We ran r2SCAN+rVV10 shifted to the HSE06 gap on Ba2ScCl7 [P21] and found that its direct absorption onset at α = 1 μm⁻¹ is 5.27 eV, its calculated E$_{onset}$ − E$_g$ is 0.20 eV, its direct absorption onset at α = 10 μm⁻¹ is 5.66 eV, its absorption coefficient at 589 nm from direct transitions is 0.00 per μm and its theoretical maximum power conversion efficiency of a 0.5 μm thick solar cell from direct absorption is 0.0 %.